Calculated properties

With HSE06, we obtain for the K-Ge pair (K_i–Ge_Si) in α-quartz SiO2 an E_bind (positive = bound) for neutral defects of 1.69 eV.

With PBE0, we obtain for the Si-Si pair (Si_Ge–Si_Ge) in α-quartz GeO2 in P3_121 an E_bind (positive = bound) for Si_Ge^{0} + Si_Ge^{0} ⇌ (Si_Ge-Si_Ge)^{0} of 0.00 eV.

With HSE06, we obtain for the Zn-C pair (Zn_Ga–C_O) in beta-Ga2O3 in C2/m (remark: the host may rearrange around C_O–Zn_Ga(+5); C_O–Zn_Ga(+5) may not be converged; C_O(+5) may not be converged) an E_bind (positive = bound) for Fermi level at the host's own trapped hole's level of 3.83 eV.

With r2SCAN, we obtain for the La-C pair (La_Al–C_Al) in α-Al2O3 in R-3c (remark: C_Al–La_Al(-3) has rearranged away from the named sites; the host may rearrange around C_Al(-3)) an E_bind (positive = bound) for C_Al^{3-} + La_Al^{0} ⇌ (C_Al-La_Al)^{3-} of 0.86 eV.

With HSE06, we obtain for the vacancy-Mg pair (V_O–Mg_Hf) in baddeleyite-type HfO2 an E_bind (positive = bound) for Mg_Hf^{2-} + V_O^{2+} ⇌ (Mg_Hf-V_O)^{0} of 1.78 eV, an E_bind (positive = bound) for Mg_Hf^{2-} + V_O^{+} ⇌ (Mg_Hf-V_O)^{-} of 0.96 eV and an E_bind (positive = bound) for Mg_Hf^{2-} + V_O^{0} ⇌ (Mg_Hf-V_O)^{2-} of 0.01 eV.

Calculations on the Zn-In pair (Zn_Ga–In_Ga) in GaAs with HSE06 yield an E_bind (positive = bound) for Fermi level at the valence band maximum of 0.00 eV, an E_bind (positive = bound) for Fermi level in the middle of the gap of 0.00 eV, an E_bind (positive = bound) for Fermi level at the conduction band minimum of 0.00 eV and an E_bind (positive = bound) for neutral defects of 0.00 eV.